Calculated properties

1. NbW2Mo4 intermetallic (space group I4mm): DFT-PBEsol unit cell volume 220.0 Å³, number of atoms in the cell 14, volume per atom 15.71 Å³
2. Ni15Al4Ge (nickel aluminum germanide) (space group P4/mmm): DFT-r2SCAN unit cell volume 219.6 Å³, number of formula units Z 1, volume per atom 10.98 Å³
3. Cu4Zn intermetallic (space group I4/m): PET-OMat-S (machine-learned potential) conventional cell volume 122.2 Å³, number of atoms in the cell 10
4. LaMgAg2 intermetallic (space group Fm-3m): DFT-r2SCAN unit-cell volume 378.4 Å³, number of atoms in the cell 16